First-principles data

trigonal LuLi2NaP2 [P-3m1] | HSE06 | formation energy from the elements -1.0 eV/atom
rhombohedral Ni4SrP2 [R-3m] | r²SCAN | formation energy from the elements -0.6 eV/atom
monoclinic TiHfN [P2/m] | HSE06 | formation energy from the elements -1.3 eV/atom
hexagonal ScLuMgB6 [P-6m2] | HSE06 | formation energy from the elements -0.6 eV/atom
YPd5Sn [P4/mmm] | LDA+SOC (remark: doubtful: it includes the strain energy of another functional's geometry) | formation energy from the elements -0.7 eV/atom
hexagonal ordered CsCd0.5Hg0.5Sb [P-6m2] | r²SCAN | formation energy from the elements -0.5 eV/atom
Ta2H [I41/amd] | SG4 | formation energy from the elements -0.1 eV/atom [experiment: Ta2H (phase not stated): formation enthalpy -32.6 kJ/mol, or -0.113 eV/atom (single crystal, 298 K)]
orthorhombic PbSbO2I [Cmcm] | MACE-MPA-0 (machine-learned potential) | formation energy from the elements -1.3 eV/atom